With PET-OMat-S (machine-learned potential), we obtain for LiGaO2 [#141] a unit cell volume (16 atoms) of 144.8 Å³.
With vdW-DF-cx, we obtain for Nb3Te2 [#139] a unit cell volume of 219.6 Å³, a number of atoms in the cell of 10 and a volume per atom of 21.96 Å³.
With r2SCAN+rVV10, we obtain for CrCl2 [#71] a cell volume V (6 atoms) of 145.4 Å³.
With r2SCAN+rVV10, we obtain for Tl2ZnCl4 [#62] a unit-cell volume (Z = 4) of 782.9 Å³.
Calculations on Co5NiGe3Si3 [#44] with SevenNet-l3i5 (machine-learned potential) (remark: doubtful: it relaxed to a cell whose proportions differ from the given one's by over 8%) yield a unit-cell volume of 280.4 Å³ and a number of formula units Z of 2.
Calculations on CsCoBr3 [#194] with DFT (r2SCAN) yield a unit cell volume (Z = 2) of 316.0 Å³ and a volume per atom of 31.60 Å³.
With DFT (PBE), we obtain for YSc4Si3 [#1] a volume of the unit cell of 331.0 Å³, a number of formula units Z of 2 and a volume per atom of 20.69 Å³.
Calculations on Ti3Au5 [#123] with DFT (r2SCAN) yield a cell volume (8 atoms) of 135.7 Å³.
Calculations on Ti3TaSi4 [#47] with DFT (PBEsol) yield a cell volume (Z = 1) of 115.8 Å³.
With OFR2, we obtain for ZrNbCN [P21/m] a conventional cell volume of 93.07 Å³ and a number of formula units Z of 2.
With DFT (PBE), we obtain for Ge3Si3N8 [#174] a cell volume (14 atoms) of 163.4 Å³.
Calculations on ThBeC [#63] with r2SCAN+rVV10 yield a unit cell volume of 199.7 Å³, a number of atoms in the cell of 12 and a volume per atom of 16.64 Å³.
Calculations on NaAlH2 [Cmcm] with DFT (r2SCAN) yield a cell volume V of 249.1 Å³ and a number of formula units Z of 4.
With PET-OMAD-S (machine-learned potential), we obtain for SrAgSeCl [#129] a unit cell volume (8 atoms) of 184.8 Å³ and a volume per atom of 23.10 Å³.
Calculations on Dy2Fe12Al5 [#160] with DFT (PBE) yield a volume of the conventional unit cell (hexagonal axes, Z = 3) of 791.2 Å³.
With hybrid DFT (HSE06), we obtain for Cs4Cd2SeS3 [#8] a volume of the conventional unit cell of 729.2 Å³ and a number of formula units Z of 2.
With DFT (r2SCAN), we obtain for Nb3AsSe3 [#176] a cell volume (14 atoms) of 304.6 Å³.
Calculations on CuAu5Se3 [#11] with r2SCAN+rVV10 yield a cell volume V of 1485 Å³ and a number of formula units Z of 8.
With vdW-DF2, we obtain for anti-CdI2-type Ti2O a volume of the unit cell (Z = 1) of 38.69 Å³.
With rev-vdW-DF2, we obtain for bcc Sn a unit-cell volume of 54.41 Å³ and a number of atoms in the cell of 2.
Calculations on NaPbVO4 [#11] with r2SCAN+rVV10 yield a cell volume (14 atoms) of 213.6 Å³ and a volume per atom of 15.26 Å³.
With PBE+D3(BJ), we obtain for Ag2Bi2SO3 [#44] a unit-cell volume (Z = 2) of 289.8 Å³.
With r2SCAN+D3(BJ), we obtain for NbZr3Se5Te3 [P3m1] a unit-cell volume of 321.5 Å³ and a number of formula units Z of 1.
With DFT (r2SCAN), we obtain for BiInTe2 [#166] a unit cell volume (hexagonal axes) of 404.9 Å³, a number of formula units Z of 3 and a volume per atom of 33.74 Å³.